Simulation summary

Formula & Symmetry & Functional & Heat capacity Cv at 50 K [J/(mol K)] & Heat capacity Cv at 100 K [J/(mol K)] & Heat capacity Cv at 200 K [J/(mol K)] & Heat capacity Cv at 298 K [J/(mol K)] & Heat capacity Cv at 600 K [J/(mol K)] & Heat capacity Cv at 1000 K [J/(mol K)] \\
\hline
Na₄Mn₂O₅ & Fddd & r2SCAN+U & 21 & 87 & 180 & 222 & 260 & 268 \\
NiIrF₆ & R3̄ & r2SCAN+U & 28.8 & 76.0 & 136.0 & 163.2 & 188.8 & 195.2 \\
CaAsP & Pm & DFT-r2SCAN & 18.0 & 43.2 & 63.3 & 69.3 & 73.2 & 74.4 \\
Sc₃GaC & Pm3̄m & DFT-r2SCAN & 23.0 & 58.5 & 92.5 & 107.0 & 119.5 & 123.0 \\